AgS6Ti3(2-1-14) surface (P-31c, trigonal), terminated by 3 S over AgTi3 / r²SCAN / tensile surface stress averaged over directions: 0.5 N/m
Rb2K2HgSb2 (R-3m) / r2SCAN+rVV10 / field gradient Vzz (Rb): 5.77 ×10²¹ V/m² / field gradient's asymmetry (Rb): 0.00 / quadrupole coupling size (Rb): 18.6 MHz / highest NQR line (Rb): 9.31 MHz / field gradient Vzz (K): 0.65 ×10²¹ V/m² / field gradient's asymmetry (K): 0.00
F6Hg3PuTe2 (C2/m, monoclinic) / HSE / calculated band gap: 2.23 eV
C3InZr4 (P6_3/mmc, hexagonal) / r²SCAN / absorption of a small sphere in water (400 to 700 nm): 15 μm²/μm³ / absorption of a small sphere in water (700 to 1350 nm): 5.4 μm²/μm³
CaBe2Ge2-type As2CeNi2, point defect v_{Ni}⁰ (5-fold site), 30-atom cell, chemical potentials of the pure elements / GGA-PBEsol / formation energy: 0.89 eV
amorphous Si0.89C0.06N0.05 (2.272 g/cm3) / r2SCAN+rVV10 (remark: a learned potential made the glass; this method failed its lab check; its conductivities tend to be low) / Allen-Feldman thermal conductivity at 300 K: 0.731 W/(m K) / thermal diffusivity at 300 K: 0.437 mm²/s
La7ReBr12 (R-3) / r2SCAN+rVV10 / magnetisation: 0.016 T / spin polarisation at Fermi level: -89 %
Ba2HoO6Sb (Fm-3m, cubic), electron carriers / HSE / Seebeck coefficient at 300 K (doping 1e+18 per cm³): -367 μV/K / Seebeck coefficient at 300 K (doping 1e+19 per cm³): -180 μV/K / Seebeck coefficient at 300 K (doping 1e+20 per cm³): -53 μV/K
film of V(110) on Sr-terminated orthorhombic perovskite-type SrHfO3(101) / r2SCAN+rVV10 (remark: this method failed a lab check: a work of adhesion's change between two substrates) / work of separation: 1.49 J/m² / work of adhesion (at most twice the metal's surface energy): 1.49 J/m² / contact angle: 119 degrees
Ge2LaPdZn (I-4m2, tetragonal) / r²SCAN / states at the Fermi level: 0.24 per eV per atom
CdSrZn (P4/nmm, tetragonal) / AM05 / formation energy: -0.19 eV per atom
AgAlTe2 (I-42d) / r2SCAN+rVV10 / formation energy: -0.40 eV per atom